Within rVV10, SbAsS₃ (Pmn2₁) is found to have a conventional cell volume of 484.8 Å³ and a number of formula units Z of 4. Within SevenNet-0 (machine-learned potential), Ti₂LaNaO₆ (P4/mmm) is found to have a volume of the unit cell of 119.7 Å³, a number of atoms in the cell of 10 and a volume per atom of 11.97 Å³. Within r²SCAN+rVV10, SrHCl (P4/nmm) is found to have a unit cell volume (6 atoms) of 115.3 Å³ and a volume per atom of 19.22 Å³. Within SevenNet-l3i5 (machine-learned potential), Co₄MoZr (F4̄3m) is found to have a unit-cell volume of 310.1 Å³, a number of formula units Z of 4 and a volume per atom of 12.92 Å³. Within r2SCAN, Sn₂CuRh₃ (C2/m) is found to have a unit-cell volume of 184.4 Å³ and a number of atoms in the cell of 12. Within optB88-vdW, Pt₃Nb₅ (Cmmm) is found to have a unit-cell volume (Z = 2) of 274.8 Å³. NiCo₃Ta₂Si₄ (C222) was studied in PBEsol, where its conventional cell volume equals 248.9 Å³ and its number of atoms in the cell equals 20. Within vdW-DF3-opt1, Ba2SeTe (R-3m) is found to have a unit cell volume (hexagonal axes) of 464.4 Å³, a number of formula units Z of 3 and a volume per atom of 38.70 Å³.